Calculated properties

* Ti6NbAl5 (space group #65): DFT-r2SCAN energy above hull 42 meV/atom, cohesive energy 4.74 eV/atom, states at Fermi level 0.78 per eV per atom, unenhanced Sommerfeld coefficient 22.0 mJ/(mol K²), density 4.37 g/cm³
* Eu2YbWO6 (space group #12): r²SCAN+U energy above hull 3 meV/atom, states at Fermi level 1.05 per eV per atom, unenhanced Sommerfeld coefficient 24.6 mJ/(mol K²), density 9.18 g/cm³, states at Fermi level with spin-orbit coupling 1.41 per eV per atom
* AuGaAl (space group #131): DFT-r2SCAN energy above hull 16 meV/atom, cohesive energy 3.62 eV/atom, states at Fermi level 0.29 per eV per atom, unenhanced Sommerfeld coefficient 2.04 mJ/(mol K²), density 8.89 g/cm³, formation energy with spin-orbit coupling -0.378 eV/atom
* VMn3Ir12 (space group #123): DFT-r2SCAN energy above hull 17 meV/atom, cohesive energy 6.55 eV/atom, states at Fermi level 0.83 per eV per atom, unenhanced Sommerfeld coefficient 31.4 mJ/(mol K²), density 18.82 g/cm³, formation energy with spin-orbit coupling -0.316 eV/atom
* Y2Fe3Ga9 (space group #63): DFT-r2SCAN energy above hull 50 meV/atom, cohesive energy 3.76 eV/atom, states at Fermi level 0.38 per eV per atom, unenhanced Sommerfeld coefficient 12.6 mJ/(mol K²), density 7.13 g/cm³
* Co5B16 (space group #51): DFT-r2SCAN energy above hull 30 meV/atom, cohesive energy 5.95 eV/atom, states at Fermi level 0.20 per eV per atom, unenhanced Sommerfeld coefficient 10.1 mJ/(mol K²), density 5.17 g/cm³
* MnTa6C3S6 (space group #12): DFT-r2SCAN energy above hull 0.0 meV/atom, cohesive energy 6.78 eV/atom, states at Fermi level 0.24 per eV per atom, unenhanced Sommerfeld coefficient 9.1 mJ/(mol K²), density 9.03 g/cm³, formation energy with spin-orbit coupling -1.053 eV/atom
* K3Tl2PaSe6 (space group #12): r²SCAN+rVV10 energy above hull 50 meV/atom, cohesive energy 3.69 eV/atom, states at Fermi level 0.24 per eV per atom, unenhanced Sommerfeld coefficient 6.8 mJ/(mol K²), density 5.68 g/cm³, formation energy with spin-orbit coupling -1.139 eV/atom
* TaNb6Rh (space group #38): DFT-r2SCAN energy above hull 0.0 meV/atom, cohesive energy 6.68 eV/atom, states at Fermi level 0.68 per eV per atom, unenhanced Sommerfeld coefficient 12.80 mJ/(mol K²), density 10.05 g/cm³, formation energy with spin-orbit coupling -0.183 eV/atom
* Ba3AuIn (space group #69): DFT-r2SCAN energy above hull 7 meV/atom, cohesive energy 2.96 eV/atom, states at Fermi level 0.72 per eV per atom, unenhanced Sommerfeld coefficient 8.45 mJ/(mol K²), density 6.28 g/cm³, formation energy with spin-orbit coupling -0.574 eV/atom
* HfIrPdIn (space group #216): DFT-r2SCAN energy above hull 81 meV/atom, cohesive energy 5.73 eV/atom, states at Fermi level 0.56 per eV per atom, unenhanced Sommerfeld coefficient 5.32 mJ/(mol K²), density 14.23 g/cm³, formation energy with spin-orbit coupling -0.730 eV/atom
* CrTiTe4 (space group #10): r²SCAN+rVV10 energy above hull 23 meV/atom, cohesive energy 3.70 eV/atom, states at Fermi level 0.34 per eV per atom, unenhanced Sommerfeld coefficient 4.80 mJ/(mol K²), density 6.16 g/cm³, formation energy with spin-orbit coupling -0.584 eV/atom